Task: estimate the r²SCAN+rVV10 result for KBeF3 in P21.
Answer: average volume per atom 13.0 Å^3/atom